Computed values

crystal, space group, method, remark, result
a-Zr0.54Ba0.46O1.54, -, r2SCAN+rVV10, a learned potential made the glass, density 5.345 g/cm³; Young's modulus 70.873 GPa; mean coordination of the cations 6.419; mean bond length 2.437 Å; formation energy -3.462 eV/atom
CuSc2TaN4, Pbca, DFT-r2SCAN, -, density 6.77 g/cm³; energy above competing phases 39 meV/atom; cohesive energy 6.36 eV/atom